compound	volume of the conventional unit cell (measured) [Å³]
Ba2ZnOsO6 (double perovskite, Fm-3m, 40 atoms per cell)	530.9